At the r2SCAN level, ordered BaIn0.5Ga3.5 (space group P-4m2, no. 115) shows a quadrupole coupling size (In) of 192 MHz and a highest NQR line (In) of 32.0 MHz.
According to Hartree-Fock, ordered Cd0.25Zn0.75O (space group R3m, no. 160) has a lowest optical phonon at the zone centre (negative if imaginary) of 55.78 cm⁻¹.
At the r2SCAN+rVV10 level, PH4At (space group P4/nmm, no. 129) shows a volume of 15.9 Å³ per atom.
At the r2SCAN+rVV10 level, Sb-121 Mossbauer data on Eu4Sb2O (space group I4/mmm, no. 139) shows an isomer shift against InSb (Sb) of 1.68 mm/s, a quadrupole coupling (Sb) of 2.01 mm/s, a field gradient Vzz (Sb) of -4.58 ×10²¹ V/m² and a field gradient's asymmetry (Sb) of 0.00.
At the r2SCAN level, Ce6Mg23As (space group Fm-3m, no. 225) shows a net moment of 0.27 μB per atom.
According to r2SCAN shifted to the HSE06 gap + spin-orbit coupling, Na2PbSnF6 (space group R3, no. 146) has a refractive index at long wavelengths of 1.68, an electronic permittivity of 2.82, a refractive index at 589 nm of 1.71, a birefringence at long wavelengths of 0.005, a birefringence at 589 nm of 0.008 and a Abbe number of 26.
At the HSE06 level, an interstitial Mn atom in diamond (C) shows a zero phonon line (electron capture at charge +1) of 3.43 eV, a relaxation energy (electron capture at charge +1) of 0.42 eV, a mean phonon energy (electron capture at charge +1) of 48 meV, a lower bound on the Huang Rhys factor (electron capture at charge +1) of 8.7, a classical barrier to nonradiative capture (electron capture at charge +1) of 5.40 eV and an emission peak if radiative (electron capture at charge +1) of 3.01 eV.
According to r2SCAN, a (1 0 -1)-oriented surface of LiAg5Cd4 (space group P-1, no. 2) has a work function of 3.96 eV.
At the r2SCAN level, YbBeH4 (space group C2/c, no. 15) shows a field gradient Vzz (Be) of -0.28 ×10²¹ V/m², a field gradient's asymmetry (Be) of 0.89, a quadrupole coupling size (Be) of 0.352 MHz and a highest NQR line (Be) of 0.198 MHz.
At the r2SCAN level, Al2SnO4 (space group Ama2, no. 40) shows an energy of formation of -2.68 eV per atom.
According to r2SCAN shifted to the HSE06 gap, Ca(HSeO3)2·H2O (space group P-1) has a refractive index at 589 nm (at 45° from c) of 1.71, a refractive index at 589 nm (at 44° from a) of 1.72 and a refractive index at 589 nm (at 28° from b) of 1.79.
According to r2SCAN+rVV10, glassy As34Te66 (at.%) (remark: a learned potential made the glass; its conductivities tend to be high) has a Cahill-Pohl minimum thermal conductivity at 300 K of 0.24 W/(m K), a Cahill-Pohl minimum thermal conductivity at high temperature of 0.24 W/(m K), a longitudinal speed of sound of 2.18 km/s and a transverse speed of sound of 1.18 km/s.
At the r2SCAN level, MgScAlTiO6 (space group R3, no. 146) shows a volume of 10.0 Å³ per atom.
According to r2SCAN+rVV10, LaAgSe2 (space group P21/c) (at 300 K) has a frequency below which heat is carried (50%) of 27 cm-1 and a frequency below which heat is carried (90%) of 101 cm-1.
According to r2SCAN+rVV10, Ta (110) on HfO2 (100) (polar orthorhombic hafnia structure) (remark: this method failed a lab check: a work of adhesion's change between two substrates) has a work of separation of 2.56 J/m², a work of adhesion (at most twice the metal's surface energy) of 2.56 J/m² and a contact angle of 96 degrees.
According to revPBE, chalcopyrite AgInSe2 (space group I-42d, no. 122) has an energy of formation of -0.41 eV per atom. In experiments on it, the formation enthalpy is -241.8 kJ/mol, or -0.6265 eV/atom.